When SrRh₂Ga₂ (space group P4/nmm) is calculated with r²SCAN, the cell volume (10 atoms) is 189.9 Å³.